Computed values

r2SCAN+rVV10 gives P63/mmc Ti2AlC(0001) on Fm-3m TaN(100) a work of separation of 3.96 J m⁻², a minimum distance across the interface d<sub>min</sub> of 2.08 Å and a junction contact potential of 1.72 eV.
r2SCAN+rVV10 gives AlReCl<sub>8</sub> (aluminum rhenium chloride) (Cmcm) a net spin moment of 0.20 μB/atom.
DFT (r2SCAN) predicts that ScZrRuGa intermetallic (P4mm) has a minimum scandium–ruthenium bond distance d<sub>min</sub> of 2.80 Å, a minimum zirconium–ruthenium bond distance d<sub>min</sub> of 2.80 Å and a minimum scandium–gallium bond distance d<sub>min</sub> of 2.88 Å.
r2SCAN with HSE06 band edges gives the point defect V<sub>Si</sub> in orthorhombic ZnSiN<sub>2</sub> (Pna2<sub>1</sub>) (remark: further charges may be stable) a (4−/3−) defect level above the top of the valence band of 3.67 eV and a (4−/3−) defect level below the bottom of the conduction band of 1.18 eV.
harmonic phonons (r2SCAN, with PBEsol+U's Born charges) predicts that Ca3VO6 (Cmc21) has a lowest Γ-point optical phonon frequency (r2SCAN, negative if imaginary) of 103 cm-1, a r2SCAN frequency of the highest-lying Γ phonon before the LO-TO correction of 866 cm-1, a lowest cell-doubling phonon frequency (r2SCAN, negative if imaginary) of 36 cm-1 and an upper limit of the r2SCAN phonon spectrum of 884 cm-1.
r2SCAN+rVV10 with HSE06 band edges gives LaOCl(001) with a SrBr<sub>2</sub>(001) overlayer a barrier height for holes going from SrBr<sub>2</sub> to LaOCl of 0.81 eV and a barrier height for electrons going from LaOCl to SrBr<sub>2</sub> of 0.71 eV.
DFT (r2SCAN) gives Eu<sub>2</sub>MgTcO<sub>6</sub> (europium magnesium technetium oxide) (C2/m) an atomic volume of 11.9 A^3/atom.
hybrid DFT (HSE06) predicts that Ba2LaGaSe5 (P-1) has a high-frequency dielectric constant ε<sub>∞</sub> of 5.50, a real part of the refractive index of 2.34, an optical anisotropy Δn of 0.067, a normal-incidence reflectivity from ε<sub>∞</sub> of 0.162 and an α<sub>el</sub> of 39.2 Å³ per formula unit.
DFT (r2SCAN) predicts that Ti<sub>11</sub>Ni<sub>4</sub>Zn<sub>9</sub> intermetallic (Cmmm) has a (ρλ)_max (worst transport axis) of 54.9 ×10⁻¹⁶ Ω m² and a current spin polarization of -8 %.
r2SCAN + SOC gives holes in LiSrSb (Pnma) (remark: The undoped crystal's own electrons and holes change the coefficient by 10 μV/K or more up to 10¹⁸ per cm³ at 900 K, and the second set's often at heavier doping and lower temperature too. Those values hang on the gap, and on giving electrons and holes the same relaxation time. r2SCAN usually makes a gap too narrow. HSE06 gives these bands a gap of 1.01 eV) a thermopower at 900 K for a doping level of 1e+18 cm⁻³ of 486 μV/K, a thermopower at 900 K for a doping level of 1e+19 cm⁻³ of 347 μV/K and a thermopower at 900 K for a doping level of 1e+20 cm⁻³ of 175 μV/K.
r2SCAN+U predicts that the (01-12) face of delafossite RhCuO<sub>2</sub> has a valence band maximum below the vacuum level of 4.92 eV.
DFT (PBEsol) gives MgY<sub>2</sub>O<sub>4</sub> (magnesium yttrium oxide) (Fd-3m) (remark: without LO-TO splitting) a top zone-centre optical mode of 544 cm-1.